DFT results

Task: estimate the r2SCAN+rVV10, averaged at 300 K result for LiBa2AlS4 (P21/m, #11).
Answer: average hole effective mass 0.96 mₑ

Q: What does r2SCAN+rVV10, averaged at 300 K give for NaCaI3 (Pnma)?
A: The average hole effective mass is 1.28 mₑ.